Calculated properties

Compound & Space group & Functional & Remark & Result \\
\hline
Yb$_{2}$CoIrO$_{6}$ & C2/m & HSE06 & - & largest sphere-integrated Co moment magnitude 2.54 μB; largest sphere-integrated Yb moment magnitude 0.98 μB; largest sphere-integrated Ir moment magnitude 0.48 μB \\
Sr$_{3}$Fe$_{2}$MoO$_{9}$ & P$\bar{3}$m1 & r²SCAN+U & - & E$_{hull}$ 0.0 meV/atom; theoretical density 5.54 g/cm^3 \\
melt-quenched amorphous Si$_{18.3}$Al$_{11.7}$P$_{4.5}$O$_{65.5}$ & - & r2SCAN & a learned potential made the glass & static dielectric constant 4.90 \\
Sr$_{3}$Zn$_{3}$SiGe$_{2}$ & R32 & optPBE-vdW & - & enthalpy of formation -0.5 eV per atom \\